{"compound": "V₂Pd₅Rh", "space_group": "I4/mmm, #139", "method": "r²SCAN", "remark": "doubtful; another spin order may be lower", "net magnetic moment [μB/formula unit]": 1.78}
{"compound": "Cs₂AgVS₄", "space_group": "Fddd, #70", "method": "r²SCAN+rVV10", "total spin moment [μB/formula unit]": 0.00}
{"compound": "MnB4", "space_group": "Immm", "method": "DFT-LDA", "total magnetic moment [μB per formula unit]": 0.44}
{"compound": "LiGaVO₄", "space_group": "C2, #5", "method": "r²SCAN", "net moment [μB/formula unit]": 0.00}
{"compound": "LaMnCoSi₂", "space_group": "P4/nmm, #129", "method": "r²SCAN", "remark": "the magnetic order is undecided", "total magnetic moment per formula unit [μB]": 0.62}
{"compound": "Hg₃BeTe₄", "space_group": "I4̄2m, #121", "method": "r²SCAN", "magnetic moment [μB per formula unit]": 0.00}
{"compound": "TeOF2", "space_group": "Cmcm", "method": "r²SCAN", "net moment [μB/formula unit]": 0.00}
{"compound": "Fr₂AgAmI₆", "space_group": "Fm3̄m, #225", "method": "r²SCAN+rVV10", "net moment per formula unit [μB]": 6.0}
{"compound": "Sr2Mn2SnGe", "space_group": "Imma", "method": "GGA-PBEsol", "remark": "not the ground state", "magnetic moment [μB/formula unit]": 7.20}
{"compound": "NaCo₂CrS₄", "space_group": "P3m1, #156", "method": "r²SCAN", "total spin moment [μB per formula unit]": 0.00}
{"compound": "NaMn₂O₄", "space_group": "R3m, #160", "method": "GGA-PBE", "total magnetic moment [μB per formula unit]": 2.00}
{"compound": "La₅Pb₃I", "space_group": "P6₃/mcm, #193", "method": "r²SCAN+rVV10", "net moment [μB/formula unit]": 2.02}